Calculated properties

Within r2SCAN shifted to the HSE06 gap, Gd2Ge2O7 (space group P41212) is found to have a long-wavelength limit of the optical refractive index n∞ of 1.85, a high-frequency dielectric constant ε∞ of 3.42, a RI at 589 nm of 1.87, a long-wavelength birefringence of 0.019, a birefringence at a wavelength of 589 nm of 0.020 and an Abbe number Vd of 49. Experimentally, Gd2Ge2O7 (phase not stated) has a refractive index of 1.922.

3R-AlAgO2 was studied in PET-OMAD-S (machine-learned potential), where its elastic stiffness coefficient c44 equals 20.37 GPa and its Hill-averaged Poisson ratio equals 0.330.

K2LiCoCl6 (space group P-3m1) was studied in r2SCAN+U+rVV10, where its electric field gradient Vzz at Cl equals 16.6 ×10²¹ V/m², its asymmetry parameter η of the Cl EFG tensor equals 0.11, its size of the Cl NMR quadrupolar coupling CQ equals 32.8 MHz and its position of the highest-frequency peak in the chlorine NQR spectrum equals 16.4 MHz.

Within r2SCAN+rVV10, C10H4N2S4 (space group P21/c) is found to have an electric field gradient Vzz at N of -7.38 ×10²¹ V/m², an asymmetry parameter η of the N EFG tensor of 0.60, a size of the N NMR quadrupolar coupling CQ of 3.65 MHz and a position of the highest-frequency peak in the nitrogen NQR spectrum of 3.28 MHz.